Simulation summary

PBEsol, with HSE06's band energies predicts that trigonal Mg2Al2Te2Se3 (space group P-3m1) has an acoustic-phonon contribution to the hole resistivity, to the nearest 5% of 0.00 %, a hole momentum relaxation time of 11 fs, a μ_h along c (tetragonal, trigonal or hexagonal) of 1 cm²/Vs, a μ_p along the axis of maximum hole mobility, from full matrix elements of 29 cm²/Vs, a magnitude of the Seebeck coefficient at a hole concentration of 10¹⁸ cm⁻³ in that model of 420 μV K⁻¹ and a m*_DOS,h (HSE06 bands) of 0.96 m_0.
PBEsol, with HSE06's band energies predicts that MgS (space group F-43m) has an acoustic-phonon contribution to the hole resistivity, to the nearest 5% of 40 %, a hole momentum relaxation time of 8 fs, a μ_p along the axis of maximum hole mobility, from full matrix elements of 8 cm²/Vs, a magnitude of the Seebeck coefficient at a hole concentration of 10¹⁸ cm⁻³ in that model of 630 μV K⁻¹, a m*_DOS,h (HSE06 bands) of 3.52 m_0 and a μ_W for holes of 55 cm²/Vs.